DFT results

Crystal; Symmetry; Functional; Result
intermetallic Mg2AuIn; Cmmm; r2SCAN; "cell volume V (8 atoms) 157.8 Å³; volume per atom 19.73 Å³"
Zn2BiSbO6; R-3; r2SCAN; "cell volume V (hexagonal axes) 393.6 Å³; number of atoms in the cell 30; volume per atom 13.12 Å³"
hafnium palladium silicide (Hf2PdSi2); P4/mbm; PBEsol; cell volume V (Z = 2) 162.5 Å³
Fe7Co; I4/mmm; MACE-MPA-0 (machine-learned potential); "cell volume V 189.4 Å³; number of atoms in the cell 16; volume per atom 11.84 Å³"
Li2TlSbBr6; R-3; r2SCAN+rVV10; "cell volume V (hexagonal axes) 955.8 Å³; number of atoms in the cell 30"
La2InCu; Fm-3m; r2SCAN; cell volume V (Z = 4) 454.5 Å³
lanthanum lutetium aluminum oxide (LaLuAl2O6); P-3m1; r2SCAN; "cell volume V (Z = 1) 123.8 Å³; volume per atom 12.38 Å³"
gamma-In2Se3; -; PBEsol; "cell volume V 859.8 Å³; number of atoms in the cell 30; volume per atom 28.66 Å³"
YScN2; P4/mmm; PBEsol; cell volume V (Z = 1) 51.38 Å³
La2PtCu; Amm2; r2SCAN+rVV10; "cell volume V (Z = 2) 198.7 Å³; volume per atom 24.83 Å³"
hafnium niobium oxide (HfNbO4); P-421m; PET-OMat-S (machine-learned potential); "cell volume V 150.8 Å³; number of formula units Z 2"
manganese cobalt arsenide (MnCoAs3); Cmmm; rev-vdW-DF2; cell volume V (Z = 4) 333.0 Å³
intermetallic BaPtZn2Sn; I4mm; PBEsol; "cell volume V 225.8 Å³; number of atoms in the cell 10"
Mg4SnGeSi2N8; P1; PET-OMAD-S (machine-learned potential); "cell volume V 187.2 Å³; number of atoms in the cell 16"
yttrium manganese copper arsenide (Y2MnCu4As3); P-4m2; SevenNet-l3i5 (machine-learned potential); "cell volume V 171.1 Å³; number of formula units Z 1"
intermetallic Ta3Nb5Pt2; Amm2; HSE06; "cell volume V 346.3 Å³; number of atoms in the cell 20"
GeSe2; Fdd2; r2SCAN; "cell volume V 2198 Å³; number of atoms in the cell 72; volume per atom 30.52 Å³"
sodium manganese thorium chloride (Na3MnThCl9); P321; r2SCAN+U+rVV10; cell volume V (Z = 2) 741.7 Å³
K4CdO3; Cc; r2SCAN; cell volume V (32 atoms) 703.0 Å³
gallium aluminum oxide (GaAlO3); R3c; PET-OMAD-S (machine-learned potential); "cell volume V (hexagonal axes) 273.5 Å³; number of atoms in the cell 30"
intermetallic BaPd2Cd; Pmmn; PBEsol; cell volume V (8 atoms) 197.0 Å³
bismuth ruthenium oxide (BiRuO5); R-3c; r2SCAN+rVV10; "cell volume V (hexagonal axes) 491.4 Å³; number of atoms in the cell 42; volume per atom 11.70 Å³"
AgTeSe; R3m; r2SCAN+rVV10; cell volume V (hexagonal axes, Z = 3) 245.7 Å³
titanium niobium germanide (TiNbGe); Ima2; optB86b-vdW; cell volume V (12 atoms) 199.3 Å³